First-principles data

[r2SCAN] GaRhTh in P-62m, no. 189: Th 6d electron count per atom (filled states) = 2.7, occupied Th 6d band center relative to the Fermi level = -2.64 eV, Th 5f electron count per atom (filled states) = 0.6, occupied Th 5f band center relative to the Fermi level = -1.87 eV, Rh 4d electron count per atom (filled states) = 8.2, occupied Rh 4d band center relative to the Fermi level = -2.80 eV
[r²SCAN+rVV10] PdVTe6 in P-1: Pd 4d electron count per atom (filled states) = 9.1, occupied Pd 4d band center relative to the Fermi level = -3.66 eV, V 3d electron count per atom (filled states) = 3.9, occupied V 3d band center relative to the Fermi level = -1.59 eV, Te 5s electron count per atom (filled states) = 1.9, occupied Te 5s band center relative to the Fermi level = -11.44 eV
[r²SCAN+rVV10] Cl7Hg2KRb2 in I4/mmm, no. 139: Rb 4p electron count per atom (filled states) = 6.0, rubidium 4p band centre (filled states only, valence band top at zero) = -9.61 eV, K 3p electron count per atom (filled states) = 6.0, potassium 3p band centre (filled states only, valence band top at zero) = -12.54 eV, Hg 5d electron count per atom (filled states) = 10, mercury 5d band centre (filled states only, valence band top at zero) = -5.73 eV
[r²SCAN+rVV10] P4S3I2 in P-1: P 3p electron count per atom (filled states) = 3.1, S 3p electron count per atom (filled states) = 4.3, I 5p electron count per atom (filled states) = 5.1, iodine 5p band centre (filled states only, valence band top at zero) = -1.81 eV
[r2SCAN] Ca2InO6Ru in P21/c, no. 14: O 2p electron count per atom (filled states) = 5.0, oxygen 2p band centre (filled states only, valence band top at zero) = -2.67 eV
[r2SCAN] Al4Ir3Mn in Pmmm, no. 47: Mn 3d electron count per atom (filled states) = 5.8, occupied Mn 3d band center relative to the Fermi level = -2.73 eV, Ir 5d electron count per atom (filled states) = 8.2, occupied Ir 5d band center relative to the Fermi level = -3.88 eV, Al 3p electron count per atom (filled states) = 2.2, occupied Al 3p band center relative to the Fermi level = -5.11 eV
[r2SCAN] K2Zr(PO4)2 in P-3: O 2p electron count per atom (filled states) = 5.0, oxygen 2p band centre (filled states only, valence band top at zero) = -2.33 eV
[r2SCAN] BaInPt2 in P63/mmc, no. 194: Ba 5p electron count per atom (filled states) = 6.0, occupied Ba 5p band center relative to the Fermi level = -13.63 eV, Pt 5d electron count per atom (filled states) = 9.2, occupied Pt 5d band center relative to the Fermi level = -2.81 eV, In 5s electron count per atom (filled states) = 1.3, occupied In 5s band center relative to the Fermi level = -6.18 eV
[r2SCAN] CuGeTm in P63/mmc, no. 194: Ge 4p electron count per atom (filled states) = 3.5, occupied Ge 4p band center relative to the Fermi level = -2.97 eV
[r2SCAN] Ti4Nb2In2C in I4/mmm: In 5p electron count per atom (filled states) = 2.6, occupied In 5p band center relative to the Fermi level = -2.37 eV, C 2p electron count per atom (filled states) = 3.3, occupied C 2p band center relative to the Fermi level = -3.75 eV
[r²SCAN+rVV10] Br6GaIn3Na2 in C2/m, no. 12: Br 4p electron count per atom (filled states) = 5.5, bromine 4p band centre (filled states only, valence band top at zero) = -2.96 eV
[r²SCAN+U] F9K3Mg2Mn in P-3m1, no. 164: K 3p electron count per atom (filled states) = 6.0, potassium 3p band centre (filled states only, valence band top at zero) = -12.27 eV, Mn 3d electron count per atom (filled states) = 5.1, manganese 3d band centre (filled states only, valence band top at zero) = -1.66 eV, F 2p electron count per atom (filled states) = 5.8, fluorine 2p band centre (filled states only, valence band top at zero) = -4.08 eV
[r2SCAN] Sc2Ag3In3 in Pmmm: Sc 3d electron count per atom (filled states) = 1.9, occupied Sc 3d band center relative to the Fermi level = -1.58 eV, Ag 4d electron count per atom (filled states) = 9.8, occupied Ag 4d band center relative to the Fermi level = -4.99 eV, In 5s electron count per atom (filled states) = 1.2, occupied In 5s band center relative to the Fermi level = -5.65 eV
[r²SCAN+U] F6KMnSc in P-31c, no. 163: K 3p electron count per atom (filled states) = 6.0, potassium 3p band centre (filled states only, valence band top at zero) = -11.48 eV, Mn 3d electron count per atom (filled states) = 5.1, manganese 3d band centre (filled states only, valence band top at zero) = -1.57 eV, Sc 3d electron count per atom (filled states) = 1.0, scandium 3d band centre (filled states only, valence band top at zero) = -4.64 eV
[r2SCAN] BaCuP in P63/mmc, no. 194: Ba 5p electron count per atom (filled states) = 6.0, occupied Ba 5p band center relative to the Fermi level = -13.89 eV, Cu 3d electron count per atom (filled states) = 9.8, occupied Cu 3d band center relative to the Fermi level = -3.22 eV, P 3p electron count per atom (filled states) = 4.7, occupied P 3p band center relative to the Fermi level = -2.89 eV
[r2SCAN] Ag2Au7Ge2 in Immm, no. 71: Ag 4d electron count per atom (filled states) = 9.9, occupied Ag 4d band center relative to the Fermi level = -4.61 eV, Au 5d electron count per atom (filled states) = 9.7, occupied Au 5d band center relative to the Fermi level = -4.66 eV, Ge 4s electron count per atom (filled states) = 1.7, occupied Ge 4s band center relative to the Fermi level = -8.66 eV
[r2SCAN] Ca2CuSi2 in C2/m, no. 12: Cu 3d electron count per atom (filled states) = 9.8, occupied Cu 3d band center relative to the Fermi level = -3.15 eV, Si 3p electron count per atom (filled states) = 3.7, occupied Si 3p band center relative to the Fermi level = -2.26 eV
[r2SCAN] Ba2O6RhRu in C2/m, no. 12: Ba 5p electron count per atom (filled states) = 5.9, barium 5p band centre (filled states only, valence band top at zero) = -11.87 eV, Rh 4d electron count per atom (filled states) = 7.2, rhodium 4d band centre (filled states only, valence band top at zero) = -3.17 eV, Ru 4d electron count per atom (filled states) = 5.7, ruthenium 4d band centre (filled states only, valence band top at zero) = -4.57 eV
[r²SCAN+U] Cr2FeO8Tl in C2/m, no. 12: Cr 3d electron count per atom (filled states) = 3.9, chromium 3d band centre (filled states only, valence band top at zero) = -3.71 eV, O 2p electron count per atom (filled states) = 4.7, oxygen 2p band centre (filled states only, valence band top at zero) = -2.30 eV
[r²SCAN+rVV10] (NH4)2S2O8 in P21/c: N 2p electron count per atom (filled states) = 4.2, nitrogen 2p band centre (filled states only, valence band top at zero) = -6.58 eV, H 1s electron count per atom (filled states) = 0.4, hydrogen 1s band centre (filled states only, valence band top at zero) = -6.80 eV, S 3p electron count per atom (filled states) = 1.3, sulfur 3p band centre (filled states only, valence band top at zero) = -5.82 eV
[r2SCAN] AgIn3Y2 in P3m1, no. 156: Y 4d electron count per atom (filled states) = 2.1, occupied Y 4d band center relative to the Fermi level = -2.11 eV, Ag 4d electron count per atom (filled states) = 9.7, occupied Ag 4d band center relative to the Fermi level = -5.16 eV, In 5s electron count per atom (filled states) = 1.1, occupied In 5s band center relative to the Fermi level = -6.20 eV
[r²SCAN+rVV10] Br6Cs2GdK in Fm-3m, no. 225: Cs 5p electron count per atom (filled states) = 6.0, cesium 5p band centre (filled states only, valence band top at zero) = -6.75 eV, K 3p electron count per atom (filled states) = 6.0, potassium 3p band centre (filled states only, valence band top at zero) = -11.37 eV, Gd 5d electron count per atom (filled states) = 1.8, Gd 4f electron count per atom (filled states) = 7.1
[r2SCAN] La3PdGa10 in Pmmm: Ga 4s electron count per atom (filled states) = 1.0, occupied Ga 4s band center relative to the Fermi level = -6.82 eV, Ga 4p electron count per atom (filled states) = 2.1, occupied Ga 4p band center relative to the Fermi level = -3.05 eV
[r²SCAN+rVV10] Rb2Sc2USe6 in C2/m: Se 4p electron count per atom (filled states) = 4.7, selenium 4p band centre (filled states only, valence band top at zero) = -2.46 eV
[r2SCAN] BaCoLa2Mg in P4/mmm, no. 123: Ba 5p electron count per atom (filled states) = 5.9, occupied Ba 5p band center relative to the Fermi level = -14.30 eV, La 5d electron count per atom (filled states) = 2.6, occupied La 5d band center relative to the Fermi level = -1.48 eV, La 4f electron count per atom (filled states) = 0.2, occupied La 4f band center relative to the Fermi level = -1.22 eV
[r2SCAN] GePt2Sc2Si3 in Cm, no. 8: Sc 3d electron count per atom (filled states) = 2.0, occupied Sc 3d band center relative to the Fermi level = -2.71 eV, Pt 5d electron count per atom (filled states) = 8.9, occupied Pt 5d band center relative to the Fermi level = -4.67 eV, Ge 4s electron count per atom (filled states) = 1.4, occupied Ge 4s band center relative to the Fermi level = -9.09 eV
[r2SCAN] Sc2V4Zn3N3 in C2/c: Sc 3d electron count per atom (filled states) = 1.9, occupied Sc 3d band center relative to the Fermi level = -2.57 eV, V 3d electron count per atom (filled states) = 3.8, occupied V 3d band center relative to the Fermi level = -2.41 eV, Zn 3d electron count per atom (filled states) = 9.9, occupied Zn 3d band center relative to the Fermi level = -7.30 eV
[r²SCAN+rVV10] C7H6ClFN2S in P-1, no. 2: S 3p electron count per atom (filled states) = 4.4, sulfur 3p band centre (filled states only, valence band top at zero) = -1.12 eV, Cl 3p electron count per atom (filled states) = 5.0, chlorine 3p band centre (filled states only, valence band top at zero) = -3.74 eV, F 2p electron count per atom (filled states) = 5.2, fluorine 2p band centre (filled states only, valence band top at zero) = -6.40 eV
[r2SCAN] Ca2Si4YZn4 in Immm, no. 71: Y 4d electron count per atom (filled states) = 2.3, occupied Y 4d band center relative to the Fermi level = -2.36 eV, Zn 3d electron count per atom (filled states) = 9.9, occupied Zn 3d band center relative to the Fermi level = -7.89 eV, Si 3p electron count per atom (filled states) = 3.8, occupied Si 3p band center relative to the Fermi level = -3.09 eV
[r2SCAN] Mn2Zr in R-3m, no. 166: Zr 4d electron count per atom (filled states) = 3.2, occupied Zr 4d band center relative to the Fermi level = -1.75 eV, Mn 3d electron count per atom (filled states) = 5.7, occupied Mn 3d band center relative to the Fermi level = -2.70 eV
[r²SCAN+rVV10] Ba6Bi2FN in Fm-3m, no. 225: N 2p electron count per atom (filled states) = 4.7, occupied N 2p band center relative to the Fermi level = -2.69 eV, F 2p electron count per atom (filled states) = 5.6, occupied F 2p band center relative to the Fermi level = -7.95 eV
[r2SCAN] Ga3La3Mn in C2/m, no. 12: Ga 4s electron count per atom (filled states) = 1.2, occupied Ga 4s band center relative to the Fermi level = -5.99 eV, Ga 4p electron count per atom (filled states) = 2.3, occupied Ga 4p band center relative to the Fermi level = -1.52 eV